First-principles data

formula & symmetry & theory & remark & result \\
\hline
Pd$_2$Cu$_7$ & P$\bar{3}$1m, #162 & MEAM (force field) & - & unit-cell volume (9 atoms) 110.0 Å³ \\
Pt$_4$Co$_4$Ga & I4/mmm, #139 & SevenNet-0 (machine-learned potential) & - & unit-cell volume (18 atoms) 244.3 Å³; volume per atom 13.57 Å³ \\
LaLuAl$_2$O$_6$ & P4/mmm, #123 & MACE-MPA-0 (machine-learned potential) & - & unit-cell volume (10 atoms) 104.6 Å³ \\
LaScNi2Sn2 & P-3m1 & SCAN & - & unit-cell volume 123.5 Å³; number of formula units Z 1; volume per atom 20.58 Å³ \\
ScVN$_2$ & R$\bar{3}$m, #166 & r2SCAN & - & unit-cell volume (hexagonal axes) 120.0 Å³; number of formula units Z 3; volume per atom 10.00 Å³ \\
VPt2 & I41/amd & MACE-MPA-0 (machine-learned potential) & - & unit-cell volume 354.2 Å³; number of formula units Z 8; volume per atom 14.76 Å³ \\
Hf$_2$MoAs$_6$ & C222, #21 & mBEEF & - & unit-cell volume 300.5 Å³; number of formula units Z 2 \\
Rb2PbCl4 & C2/m & PET-OMat-S (machine-learned potential) & doubtful: it relaxed to a cell whose proportions differ from the given one's by over 8% & unit-cell volume (Z = 2) 494.3 Å³; volume per atom 35.31 Å³ \\
ZnSCl$_2$ & R3, #146 & r2SCAN & - & unit-cell volume (hexagonal axes, 72 atoms) 2054 Å³ \\
BaCdAsI & P$\bar{3}$m1, #164 & r2SCAN+rVV10 & - & unit-cell volume 279.1 Å³; number of atoms in the cell 8 \\
Ba$_2$Ga$_2$O$_5$ & Imma, #74 & r2SCAN & - & unit-cell volume 519.8 Å³; number of atoms in the cell 36; volume per atom 14.44 Å³ \\
Na2In2GeS6 & Cc & PBEsol & - & unit-cell volume (Z = 4) 1107 Å³ \\